Computed values

When CoZn₂WO₆ (R3, No. 146) is calculated with PBE+U, the magnetic moment is 0.00 μB/formula unit.

When LaLuSc2O6 (Pmn21) is calculated with r2SCAN meta-GGA, the net magnetic moment per formula unit is 0.00 μB.

When Mg4CdS5 (I-4m2) is calculated with r2SCAN meta-GGA, the magnetic moment per formula unit is 0.00 μB.

We ran r2SCAN meta-GGA on Lu₁₂Y₁₁AgO₂₄(O₂)₁₂ (Cm, No. 8) (remark: the magnetic order is undecided) and found that its total spin moment is 2.00 μB/formula unit.

When CsAuBr₃ (I4/mcm, No. 140) is calculated with r2SCAN+rVV10, the magnetic moment per formula unit is 0.00 μB.

When Sr₂BiFeO₆ (Fm3̄m, No. 225) is calculated with AM05 (remark: not the ground state), the magnetic moment is 2.92 μB/formula unit.

When LiCuTe (F-43m) is calculated with r2SCANh, the net moment is 0.00 μB/formula unit.

We ran r2SCAN+rVV10 on KNaTe₃ (Pmmn, No. 59) and found that its magnetic moment per formula unit is 0.00 μB.

We ran r2SCAN meta-GGA on KGeF3 (Pnma) and found that its magnetic moment is 0.00 μB/formula unit.

When Li₂Ag₅In (I4/mmm, No. 139) is calculated with r2SCAN meta-GGA, the net magnetic moment per formula unit is 0.00 μB.

When Sr₂GaMnO₅F (Pmmm, No. 47) is calculated with PW91+U (remark: not the ground state), the magnetic moment is 3.12 μB/formula unit.

When NiNbSbO₆ (P4₂nm, No. 102) is calculated with r2SCAN+U, the magnetic moment is 0.00 μB per formula unit.

When CuSCN (P63mc) is calculated with r2SCAN+D4, the net moment is 0.00 μB/formula unit.

When CrCo₂Ge Heusler alloy is calculated with r2SCAN-L, the total spin moment is 4.0 μB per formula unit.

When TaTeSe (P3̄m1, No. 164) is calculated with r2SCAN+rVV10, the magnetic moment is 0.00 μB/formula unit.

When InAl2TiO6 (P-31m) is calculated with r2SCAN+U, the total spin moment is 0.00 μB per formula unit.

When MnLi5 (Cmmm) is calculated with r2SCAN meta-GGA (remark: not the ground state), the total spin moment is 4.30 μB per formula unit.

When Li₃Ce₃USe₈ (R3̄m, No. 166) is calculated with r2SCAN+rVV10, the net moment per formula unit is 5.00 μB.

When ZrNbB4 (Immm) is calculated with r2SCAN meta-GGA, the magnetic moment is 0.00 μB/formula unit.

We ran HSE06 hybrid DFT on La2FeIr4Pb3 (P-4m2) (remark: another spin order may be lower) and found that its total spin moment is 3.31 μB per formula unit.

When Mn₃Co₆Ge₂As (Immm, No. 71) is calculated with r2SCAN meta-GGA, the net magnetic moment is 16.01 μB per formula unit.

We ran GGA-PBEsol on MnCoNbSi2 (I-4m2) (remark: not the ground state) and found that its total magnetic moment is 2.36 μB/formula unit.

When Nb₃VS₈ (Imm2, No. 44) is calculated with r2SCAN+D3(BJ) (remark: doubtful; another spin order may be lower), the net moment per formula unit is 3.50 μB.

We ran r2SCAN+rVV10 on InGaAsP (R3m, No. 160) and found that its total spin moment is 0.00 μB per formula unit.